At the DFT (r2SCAN) level, the (101) surface of Sr2GaTaO6 in I4/m (ending in half a plane of Ga over O, from the bulk band edges) shows a surface electron affinity χ of 0.5 eV.
At the DFT (r2SCAN) level, a (011)-oriented CuMn(PO$_4$)$_2$ surface in P2$_1$/m (O termination above Cu and O, from the bulk band edges) shows a surface electron affinity χ of 7.8 eV.
At the DFT (r2SCAN) level, a (110)-oriented MgSc$_2$Se$_4$ spinel surface (a half-occupied layer of Se termination above a half-occupied layer of Sc, a half-occupied layer of Se and MgScSe$_2$, from the bulk band edges) shows a surface electron affinity χ of 4.6 eV.
According to r2SCAN+U, a (010)-oriented ZnVO$_3$ surface in Cmcm (O termination above ZnV, from the bulk band edges) has a surface electron affinity χ of 4.5 eV.
At the hybrid DFT (HSE06) level, the (10$\bar{1}$1) surface plane of huntite (CaMg$_3$(CO$_3$)$_4$) (O termination above O and C, from the bulk band edges) shows a surface electron affinity χ of 0.9 eV.
At the hybrid DFT (HSE06) level, a (100)-oriented LaY$_3$Se$_6$ surface in P2$_1$/m (Se termination above Y, from the bulk band edges) shows a surface electron affinity χ of 3.9 eV.
At the hybrid DFT (HSE06) level, a (001)-oriented RbNbO$_3$ surface in P$\bar{1}$ (a half-occupied layer of Rb termination above Rb and O, from the bulk band edges) shows a surface electron affinity χ of 0.1 eV.
At the hybrid DFT (HSE06) level, the (001) surface of BaCr(PO4)2 in C2/m (ending in half a plane of Ba over O, from the bulk band edges) shows a surface electron affinity χ of 2.9 eV.
At the DFT (r2SCAN) level, the (101) surface of NbVO5 in Pnma (ending in half a plane of O over Nb, from the bulk band edges) shows a surface electron affinity χ of 6.5 eV.
At the hybrid DFT (HSE06) level, the (001) surface of YAg3P2S8 in C2/c (ending in P over 2 S and S, from the bulk band edges) shows a surface electron affinity χ of 3.0 eV.
According to WC, a (010)-oriented NaCdAs surface in Pnma (8.9-Å-thick slab) has a surface electron affinity χ of 3.5 eV.
According to hybrid DFT (HSE06), a (10$\bar{1}$0)-oriented CaO surface in P6$_3$/mmc (10.3-Å-thick slab) has a surface electron affinity χ of 1.1 eV. In the lab, CaO (Fm-3m) shows a surface electron affinity of 1 eV.